First-principles data

Compound & Space group & Case & Theory & Remark & ω_max(Γ) [cm^-1] \\
\hline
trirutile-type Al2TeO6 & - & - & r2SCAN meta-GGA & without LO-TO splitting & 829 \\
cubic K2LaRuO6 & Fm-3m, No. 225 & - & BEEF-vdW & without LO-TO splitting & 736 \\
monoclinic Ba2Sn3O8 & C2/m, No. 12 & - & r2SCAN meta-GGA & without LO-TO splitting & 619 \\
ZnCrF6 & R-3 & +1.2% uniaxial strain along [0001] & DFT (PBEsol) & without LO-TO splitting & 624 \\
trigonal Sr2CaO3 & P-3m1, No. 164 & - & r2SCAN meta-GGA & without LO-TO splitting & 478 \\
cubic Ag7Sn & Fm-3m, No. 225 & biaxial ε_∥ = +1.5%, (111) plane & HSE06 hybrid DFT & without LO-TO splitting & 157 \\
rhombohedral Ta2V3Co & R-3m, No. 166 & - & DFT (PBEsol) & without LO-TO splitting & 387 \\
tetragonal Ti2MoAu & P4/mmm, No. 123 & - & r2SCAN meta-GGA & without LO-TO splitting & 308 \\
2H-barium nickelate & - & biaxial ε_∥ = +1%, (0001) plane & DFT (PBEsol) & without LO-TO splitting & 639 \\
tetragonal Mg2AgInSe4 & I-42m, No. 121 & at p = 3 GPa & r2SCAN meta-GGA & without LO-TO splitting & 306 \\
tetragonal Pb3Hf2O7 & I4/mmm, No. 139 & - & revPBE0 & without LO-TO splitting & 711 \\
cubic CaZn3Se4 & P-43m, No. 215 & - & DFT (PBEsol) & without LO-TO splitting & 252 \\